DFT results

Formula & Space group & Case & Theory & Lowest zone-centre optic mode frequency (negative when imaginary) [cm^-1] \\
\hline
Hf3Zn2In & P4/mmm & +1% uniaxial strain along [001] & PET-OMat-S (machine-learned potential) & 60.28 \\